{"compound": "MgTi3N", "space_group": "Pm-3m", "system": "(100) surface", "method": "r²SCAN", "r2SCAN molecular adsorption energy of H₂O [eV]": -0.80}
{"compound": "RbW₂O₆", "space_group": "Cmmm, No. 65", "system": "(010) facet", "method": "r²SCAN", "r2SCAN molecular adsorption energy of H₂O [eV]": -0.58}